GGA-PBEsol gives Zn2HgSe2Te (space group Cm) a cell volume of 314.0 Å³ and a number of formula units Z of 2.
HSE gives In2Al3As4Bi (space group I-4m2) a unit cell volume (20 atoms) of 533.1 Å³.
r²SCAN gives YMgPd (space group P-62m) a cell volume V (9 atoms) of 194.9 Å³.
HSE gives Sn2Pb3S3Se2 (space group R-3m) a conventional cell volume (hexagonal axes, Z = 3) of 805.6 Å³.
Stillinger-Weber (force field) gives ZnS (space group P3m1) a unit cell volume of 316.0 Å³ and a number of formula units Z of 8.
PET-OMat-S (machine-learned potential) gives MgZnSi2N4 (space group Pc) a unit-cell volume (16 atoms) of 171.3 Å³.
r²SCAN gives Ni2Bi (space group Fd-3m) a volume of the conventional unit cell (Z = 8) of 370.7 Å³.
GGA-PBE gives CoNiIn (space group P3m1) a cell volume of 84.87 Å³ and a number of formula units Z of 2.
HSE predicts that LaBi2O4Cl (space group P4/mmm) has a volume of the unit cell (Z = 1) of 142.8 Å³ and a volume per atom of 17.85 Å³.
vdW-DF2 gives KInC2O6 (space group R-3) a unit cell volume (hexagonal axes) of 415.0 Å³ and a number of atoms in the cell of 30.
GGA-PBE predicts that Li2MgAg4Zn (space group C2/m) has a unit-cell volume of 266.1 Å³ and a number of atoms in the cell of 16.
r²SCAN gives Pd4In2S (space group P4/mmm) a unit cell volume of 121.5 Å³ and a number of atoms in the cell of 7.